First-principles data

At the r2SCAN meta-GGA level, Fe7Si in I4/mmm shows a total magnetic moment of 16.71 μB/formula unit.